{"formula": "GaN(0001) with a HfSn overlayer", "xc": "r²SCAN with HSE06 band edges", "remark": "this method failed its lab check", "barrier height ΦBn [eV]": 0.33, "barrier height ΦBp [eV]": 2.82}
{"formula": "CoPt(100)/InGaSb2(100) [zincblende (110)] stack", "xc": "r²SCAN+rVV10 with HSE06 band edges", "remark": "this method failed a lab check: a barrier's change between two metals on one substrate", "barrier height ΦBn [eV]": -0.0221, "barrier height ΦBp [eV]": 0.135}